Computed values

Within MACE-MPA-0 (machine-learned potential), InSn in I-4m2 is found to have a conventional cell volume (Z = 2) of 112.1 Å³ and a volume per atom of 28.02 Å³.